First-principles data

## HoNb3O6 in P6_322, no. 182
r2SCAN results
volume of the unit cell: 253.2 Å³
number of atoms in the cell: 20